1. ilmenite-type zinc metasilicate, Zn_i diffusion, ion charge: 2, path: the easiest: r2SCAN on a learned potential's paths (remark: The barrier in all three directions came out 0.06 eV below that of the easiest path, which can't be so. The two calculations each had a search of their own, and differ in their size corrections or in the hops that they took to DFT, so both are that unsure) migration energy barrier 1.85 eV
2. LiTeI4 (No. 66): r2SCAN+rVV10 bandwidth of hyperbolic dispersion 1.04 eV, interband ε2 averaged over 800–2500 nm 4.0
3. Mg2Cd3STe4 (No. 160): rMS-RPBEl harmonic average of the effective mass of holes over crystal directions 0.310 mₑ
4. HfZr5C6 (No. 12): r²SCAN stiffness matrix element C46 8.1 GPa
5. ScCl3 (scandium(III) chloride) (No. 12), at p = 2 GPa: rev-vdW-DF2 density 2.736 g/cm3, average nearest-neighbour interatomic distance 2.469 Å, average distance from the Sc site to its 4 nearest neighbors 2.469 Å; vs experiment: ScCl3 (R-3) at ambient pressure: density = 2.4 g/cm³ (298 K)
6. KZn(BH4)Cl2 (P21/m), holes: r2SCAN+SOC (remark: The holes are so heavy that they may hop rather than move in bands, which the calculation assumes) Seebeck coefficient S at T = 300 K and doping concentration 1e+18 cm⁻³ 725 μV/K, Seebeck coefficient S at T = 300 K and doping concentration 1e+19 cm⁻³ 527 μV/K, Seebeck coefficient S at T = 300 K and doping concentration 1e+20 cm⁻³ 328 μV/K, Seebeck coefficient S at T = 300 K and doping concentration 1e+21 cm⁻³ 120 μV/K
7. Pt2AgAu4 (No. 1): r²SCAN Pt 5d partial density of states at the Fermi level per eV per Pt atom 0.60, Ag 4d partial density of states at the Fermi level per eV per Ag atom 0.054, Au 5d partial density of states at the Fermi level per eV per Au atom 0.094
8. NaMn2Cr3S8 (R3m): r²SCAN mean Bader basin volume V_Bader of Na 8.8 Å³, mean Bader basin volume V_Bader of Mn 12.1 Å³, mean Bader basin volume V_Bader of Cr 9.9 Å³, mean Bader basin volume V_Bader of S 25.4 Å³
9. Tl2Se3 (thallium(III) selenide) (No. 15), hole-type charge carriers: r2SCAN+SOC (remark: The undoped crystal's own electrons and holes change the coefficient by 10 μV/K or more up to 10¹⁸ per cm³ at 600 K and up to 10¹⁹ at 900 K, and the second set's often at heavier doping and lower temperature too. Those values, of which some even have their sign reversed, hang on the gap, and on giving electrons and holes the same relaxation time. r2SCAN usually makes a gap too narrow. HSE06 gives these bands a gap of 0.97 eV) peak thermoelectric power factor per relaxation time at 300 K for a thermopower magnitude of 100 μV/K or more 10 ×10¹⁰ W/(m K² s)
10. Cs2VF4 (No. 139): r2SCAN+U shifted to the HSE06 gap refractive index extrapolated to infinite wavelength 1.58, electronic part of the relative permittivity (εel) 2.49, index of refraction at 589 nm 1.59, long-wavelength birefringence 0.007, Δn at 589 nm 0.008, reciprocal dispersive power 61
11. Ba4PtZn3 (Pmm2): r²SCAN stiffness matrix element C11 44.5 GPa, stiffness matrix element C12 19.7 GPa, stiffness matrix element C13 17.7 GPa, stiffness matrix element C22 34.6 GPa, stiffness matrix element C23 18.8 GPa, stiffness matrix element C33 21.3 GPa
12. Cs6BeGe8 (No. 42): HSE calculated direct band gap 1.48 eV, calculated Eg^SOC 1.43 eV, density 4.22 g/cm3, decomposition energy (negative if stable) 11 meV/atom
13. Gd2Fe17N3 (No. 166): r²SCAN volume 12.6 Å3/atom
14. chalcopyrite-type zinc silicon phosphide: vdW-DF2 volume 20.5 Å3/atom
15. SrMgRhZn (No. 160): r²SCAN ε2^inter(0.5 eV) 103, ε2^inter(0.75 eV) 33, ε2^inter(1 eV) 24, ε2^inter(1.25 eV) 17, ε2^inter(1.5 eV) 14, ε2^inter(2 eV) 14
16. Cu5Sb, slab cut parallel to the (010) plane, about 8 Å thick, with bismuth in place of the outermost antimony: HISS calculated band gap Eg 0.00 eV